DFT results

## Lu6WO12 in R-3, no. 148
r2SCAN results
unit-cell volume (hexagonal axes, Z = 3): 727.9 Å³